Q: What does GGA-PBEsol give for ordered Si0.5Ge2.5P4 in Cc, #9?
A: The maximum zone-centre vibrational frequency of the computational cell is 494.1 cm^-1 and the ΔH_mix relative to Si3P4 (P31c) and Ge3P4 (P31c) is 1.773 meV per atom.

Task: estimate the r2SCAN+rVV10 result for Fd-3m YNi2(110) on F-43m ZnTe(110).
Answer: minimum atom–atom distance between film and substrate 2.29 Å and interfacial dipole shift -0.22 eV

Task: estimate the r2SCAN+rVV10 result for MgSc2S4 (100) (Fd-3m) grown on YTaO4 (001) (P2/c).
Answer: work of separation W_sep 1.23 J/m², minimum atom–atom distance between film and substrate 2.04 Å and interfacial dipole shift 1.72 eV

Task: estimate the r2SCAN+rVV10 result for a-Ge34Sb36Te30 (remark: a learned potential made the glass; this method failed its lab check; its conductivities tend to be low).
Answer: AF thermal conductivity at 300 K 0.167 W m-1 K-1 and thermal diffusivity at 300 K 0.128 mm²/s

Q: What does r²SCAN give for Rh2InAs in P2_1/c, #14?
A: The principal component of the electric field gradient at the indium site is -10.2 ×10²¹ V/m², the η_Q(In) is 0.32, the absolute value of the nuclear quadrupole coupling constant of indium is 190 MHz, the highest nuclear quadrupole resonance frequency of indium is 31.4 MHz, the principal component of the electric field gradient at the arsenic site is 7.13 ×10²¹ V/m² and the η_Q(As) is 0.89.

Task: estimate the r2SCAN + SOC result for NiPd5 in R32, #155.
Answer: orbital magnetic moment of nickel with spins along c 0.119 μ_B and orbital contribution to the Ni magnetic moment with spins oriented along the a axis 0.084 μ_B

Q: What does r²SCAN give for Ba2NdSbO6 in Fm-3m?
A: The G is 69.8 GPa, the elastic modulus is 179 GPa, the Poisson coefficient is 0.28, the calculated density is 6.65 g/cm^3, the bulk modulus of elasticity is 137 GPa and the elastic anisotropy index Aᵁ is 0.61.

Q: What does r²SCAN give for the Te 3d core level of ordered Cd0.5Zn0.5Te in P-4m2, #115 (reference: NiTe2, in space group 164)?
A: The BE relative to the VBM is 572.21 eV, the core-level binding energy shift is -0.41 eV, the core-level shift in the initial-state approximation is -1.37 eV and the final-state relaxation component of ΔBE is 0.95 eV.

Task: estimate the HSE result for Gd2Hf2O7 in Fd-3m.
Answer: high-frequency dielectric constant ε_∞ 4.06, real part of the refractive index 2.01, linear birefringence 0.000, optical reflectivity at photon energies below E_g 0.113 and electronic polarizability volume 17.6 Å³ per formula unit

Q: What does r2SCAN+U give for In3CrF6 in R-3, #148?
A: The in-plane (ab) electron effective mass is 0.83 mₑ and the conduction-band effective mass along c is 0.74 mₑ.

Task: estimate the r2SCAN+rVV10 result for RbCaAs in P4/nmm, #129 (temperature: 600 K).
Answer: upper cut-off frequency enclosing 50% of the integrated spectral thermal conductivity κ(ω) for 100 nm grains 75 cm^-1 and upper cut-off frequency enclosing 90% of the integrated spectral thermal conductivity κ(ω) for 100 nm grains 207 cm^-1

Task: estimate the r²SCAN result for La3SnSi in Cmmm, #65.
Answer: bulk modulus B_0 53 GPa